First-principles data

compound & symmetry & case & functional & mean initial-state estimate of the Ni 2p3/2 binding energy [eV] & range of the initial-state estimates of Ni 2p3/2 over the sites [eV] \\
\hline
La2Ni3 & Cmce & element: Ni & r²SCAN, initial state alone & 852.59 & 0.03 \\